First-principles data

According to rev-vdW-DF2, alpha-GeS has a volume of the conventional unit cell (8 atoms) of 167.3 Å³ and a volume per atom of 20.92 Å³. According to DFT (PBEsol), SnCsBrI2 perovskite (P4/mmm, tetragonal) has a cell volume (5 atoms) of 218.4 Å³. At the PET-OMat-S+D3(BJ) (machine-learned potential) level, monoclinic InSe shows a volume of the unit cell of 201.8 Å³ and a number of formula units Z of 4. At the DFT (PBEsol) level, GeSiO4 (F-43m, cubic) shows a volume of the conventional unit cell of 454.5 Å³ and a number of formula units Z of 4. At the MACE-MPA-0 (machine-learned potential) level, WAgO3 (Pm-3m, cubic) shows a cell volume of 64.50 Å³ and a number of atoms in the cell of 5. At the vdW-DF-cx level, ErO2H2Cl (P21/m, monoclinic) shows a unit cell volume (12 atoms) of 136.3 Å³. At the r2SCAN meta-GGA level, ThSc7N8 (Fm-3m, cubic) shows a unit-cell volume of 785.9 Å³ and a number of atoms in the cell of 64. According to r2SCAN meta-GGA, BeCd2S2Te (P3m1, trigonal) has a conventional cell volume of 147.8 Å³, a number of formula units Z of 1 and a volume per atom of 24.63 Å³. At the MS2 level, B2 NiAl (Pm-3m, cubic) shows a unit cell volume (Z = 1) of 23.34 Å³ and a volume per atom of 11.67 Å³. At the PET-OMAD-S+D3(BJ) (machine-learned potential) level, alpha-BeCl2 (Ibam) shows a unit cell volume of 249.0 Å³ and a number of atoms in the cell of 12. At the PET-OMAD-S (machine-learned potential) level, Sc8Cd3Ag (C2/m) shows a unit cell volume (Z = 2) of 522.6 Å³ and a volume per atom of 21.77 Å³. According to MACE-MPA-0 (machine-learned potential), LaGeNO2 (Pmma, orthorhombic) has a cell volume V of 119.6 Å³ and a number of atoms in the cell of 10. According to r2SCAN+U, Ba4Mn4MoO3(PO4)(P2O7)3 (P1) has a volume of the unit cell (44 atoms) of 581.7 Å³ and a volume per atom of 13.22 Å³. According to PET-OMat (a learned potential that was trained on PBE), at its own relaxed structure and not DFT's, B2 PdLu has a cell volume of 40.64 Å³ and a number of atoms in the cell of 2. At the DFT (PBEsol) level, MgCdZnSe3 (P63mc) shows a cell volume (12 atoms) of 306.1 Å³. According to r2SCAN+rVV10, TaMoCo4 (F-43m) (remark: doubtful: a missing or small moment may come from starting with too little spin, or none) has a conventional cell volume of 286.2 Å³ and a number of atoms in the cell of 24. At the HISS level, In3N2P (I-4m2, tetragonal) shows a unit cell volume of 216.1 Å³, a number of atoms in the cell of 12 and a volume per atom of 18.01 Å³. At the DFT (PBEsol) level, CdCrSTe (P3m1, trigonal) shows a unit cell volume (Z = 1) of 84.32 Å³. At the r2SCAN meta-GGA level, ZnMn2As2 (P2/m, monoclinic) shows a cell volume of 203.6 Å³ and a number of formula units Z of 2. According to r2SCAN meta-GGA, Al2AuY2 (C2/m, monoclinic) has a cell volume (Z = 4) of 453.0 Å³. According to HSE06 hybrid DFT, Cu2Ba2S3O (Fmmm, orthorhombic) has a cell volume (Z = 4) of 711.0 Å³. At the WC level, BiK2LiF6 (R-3, rhombohedral) shows a conventional cell volume (hexagonal axes) of 470.7 Å³ and a number of atoms in the cell of 30. According to HSE06+D3, NbNa4S2F3 (R3m, rhombohedral) has a cell volume (hexagonal axes) of 417.6 Å³, a number of atoms in the cell of 30 and a volume per atom of 13.92 Å³. According to r2SCAN+U+rVV10, Co8LiO16 (P-1, triclinic) has a unit cell volume of 247.8 Å³ and a number of formula units Z of 1. At the r2SCAN meta-GGA level, Ba2Sr2BeO5 (C2/m) shows a unit cell volume of 656.8 Å³, a number of atoms in the cell of 40 and a volume per atom of 16.42 Å³. According to HSE03+SOC, HgCu2Br2I2 (P1, triclinic) has a unit cell volume (Z = 1) of 222.8 Å³. According to r2SCAN+rVV10, IrRhBa2N2 (P42/mnm, tetragonal) has a conventional cell volume (12 atoms) of 245.3 Å³ and a volume per atom of 20.44 Å³. At the r2SCAN meta-GGA level, ZnCu2Sc3 (P4/mmm, tetragonal) shows a volume of the unit cell of 104.7 Å³ and a number of atoms in the cell of 6. According to r2SCAN meta-GGA, RhCa8 (Fm-3m, cubic) has a volume of the conventional unit cell of 1409 Å³ and a number of atoms in the cell of 36. According to r2SCAN meta-GGA, InLiSiO4 (Pnma, orthorhombic) has a cell volume V (28 atoms) of 308.8 Å³. According to r2SCAN+rVV10, AgBr2 (C2/m, monoclinic) has a cell volume V of 163.3 Å³ and a number of formula units Z of 2. At the r2SCAN+rVV10 level, Au4Sr5Te3 (P-3m1, trigonal) shows a volume of the unit cell (12 atoms) of 373.4 Å³.